C16H14CuO6 [P21/c] / r²SCAN+rVV10 / effective mass of holes in the c direction: 6.8 m₀ / hole effective mass along the b axis: 22 m₀